Computed values

an independent-particle absorption spectrum (r²SCAN+rVV10, shifted to HSE06's gap) gives monoclinic Cu2SiS3 (Cc) a birefringence (λ = 589 nm) of 0.099, a n at 589 nm of 2.91 and a computed absorption onset offset E_onset − Eg of 0.12 eV.
an independent-particle absorption spectrum (r²SCAN+rVV10, shifted to HSE06's gap) gives Rb6Zn2O5 (C2/m) a birefringence (λ = 589 nm) of 0.106, a n at 589 nm of 1.80 and a computed absorption onset offset E_onset − Eg of 0.14 eV.
an independent-particle absorption spectrum (r²SCAN, shifted to HSE06's gap) gives TiSb2O5 (Pbcn) a birefringence (λ = 589 nm) of 0.120, a n at 589 nm of 2.71 and a computed absorption onset offset E_onset − Eg of 0.09 eV.
an independent-particle absorption spectrum (r²SCAN, shifted to HSE06's gap) gives BaGeN2 (Cmce) a birefringence (λ = 589 nm) of 0.021, a n at 589 nm of 2.33 and a computed absorption onset offset E_onset − Eg of 0.43 eV.
an independent-particle absorption spectrum (r²SCAN+rVV10, shifted to HSE06's gap) gives Hg3Ta2O2F8 (C2/m) a birefringence (λ = 589 nm) of 0.714, a n at 589 nm of 2.04 and a computed absorption onset offset E_onset − Eg of 0.19 eV.
an independent-particle absorption spectrum (r²SCAN+rVV10, shifted to HSE06's gap) gives Cs2S2 (Immm) a birefringence (λ = 589 nm) of 0.195, a n at 589 nm of 1.85 and a computed absorption onset offset E_onset − Eg of 0.44 eV.
an independent-particle absorption spectrum (r²SCAN+rVV10, shifted to HSE06's gap) predicts that KSnSb (P6_3mc) has a birefringence (λ = 589 nm) of 1.423, a n at 589 nm of 4.41 and a computed absorption onset offset E_onset − Eg of 0.57 eV.
an independent-particle absorption spectrum (r²SCAN+rVV10, shifted to HSE06's gap) predicts that KAuCl3 (C2/m) (remark: on HSE06's gap) has a birefringence (λ = 589 nm) of 1.766 and a n at 589 nm of 2.69.